Computed values

Lu₃Hf₂TiC₄ in P3̄m1 | DFT (r2SCAN) | unit cell volume 641.2 Å³ | number of atoms in the cell 40
Mn₂TiWO₆ in P1 | r2SCAN+U | volume of the unit cell (10 atoms) 113.5 Å³
NiMn(BO₃)F in Pna2₁ | r2SCAN+U | volume of the unit cell 287.3 Å³ | number of formula units Z 4 | volume per atom 10.26 Å³
Cu16B16PoS31 in P2 | r2SCANh | unit cell volume 916.5 Å³ | number of atoms in the cell 64
Pb₂Hf₄O₁₁ in P1̄ | DFT (r2SCAN) | cell volume 449.1 Å³ | number of atoms in the cell 34
H4MnNBr3 in P63 | DFT (PBEsol) (remark: not the ground state) | cell volume V (Z = 2) 313.7 Å³
SrPH in P21/m | HSEsol | volume of the unit cell 121.1 Å³ | number of formula units Z 2
LaCu₃Sb₂ in Cmcm | r2SCAN+rVV10 | unit-cell volume 477.4 Å³ | number of atoms in the cell 24
Li₂Ga in P6₃/mmc | DFT (r2SCAN) | unit-cell volume (Z = 2) 96.66 Å³ | volume per atom 16.11 Å³
LaY₂Ni in Pnma | DFT (r2SCAN) | volume of the unit cell 449.8 Å³ | number of atoms in the cell 16
Mg3Ni2 in P21/m | DFT (r2SCAN) | cell volume 322.2 Å³ | number of atoms in the cell 20 | volume per atom 16.11 Å³
Ba2ZnZrS5 in Pnma | DFT (r2SCAN) | unit cell volume (Z = 4) 910.8 Å³